First-principles data

When a K(Ba) center in monoclinic Ba2LaAg5S6 (space group C2/m) (at the allowed chemical potentials that minimize its formation energy) is calculated with r²SCAN with HSE06 band edges, the defect formation energy at the valence band maximum (q = 0) is 0.77 eV and the defect formation energy at the valence band maximum (q = -1) is 0.83 eV.
When tetragonal Rb2CaMgSb2 (space group P-4m2) is calculated with revTPSS, the mean atomic volume is 37.6 Å3/atom.
We ran r²SCAN on rhombohedral MgCN2 (space group R-3m) and found that its min. optical phonon freq. at Γ (imag. as negative) is 260.6 1/cm, its mean κ_lat (T = 300 K) is 27.37 W/(m K), its lattice thermal conductivity perpendicular to the c axis at 300 K is 25.72 W/(m K), its κ_ph ∥ c at 300 K is 30.66 W/(m K) and its isotopically pure lattice thermal conductivity κ_pure at 300 K, averaged over x, y and z is 28.48 W/(m K).
We ran HISS on Nb2PtNi (space group Cmmm) and found that its mean atomic volume is 14.9 Å3/atom.
When orthorhombic MgNiSnO(PO4)2 (space group Pnma) is calculated with r²SCAN+U, the d_NN(P–O) is 1.52 Å, the d_NN(Sn–O) is 1.97 Å, the d_NN(Mg–O) is 2.02 Å and the d_NN(Ni–O) is 2.05 Å.
When triclinic Mg2MnTaO6 (space group P1) is calculated with r²SCAN+U and HSE06 (remark: signs depend on the cell's orientation), the piezoelectric matrix element e31 (stress-charge form) is 0.26 C/m2, the piezoelectric matrix element e32 (stress-charge form) is 0.44 C/m2, the piezoelectric matrix element e33 (stress-charge form) is -0.83 C/m2, the piezoelectric matrix element e34 (stress-charge form) is -0.62 C/m2, the piezoelectric matrix element e35 (stress-charge form) is 0.07 C/m2 and the piezoelectric matrix element e36 (stress-charge form) is 0.08 C/m2.
When the (010) surface of CuAu6Al2 (space group Fmmm) is calculated with r²SCAN, the meta-GGA (r2SCAN) adsorption energy for *H is 0.03 eV, the r²SCAN adsorption energy of CO is -0.47 eV and the r²SCAN adsorption energy difference ΔE_H − ΔE_CO is 0.50 eV.
We ran r²SCAN on NbAuBi (space group I4/mmm) and found that its Im ε_inter at ħω = 0.5 eV is 43, its Im ε_inter at ħω = 0.75 eV is 30, its Im ε_inter at ħω = 1 eV is 27, its Im ε_inter at ħω = 1.25 eV is 21, its Im ε_inter at ħω = 1.5 eV is 19 and its Im ε_inter at ħω = 2 eV is 17.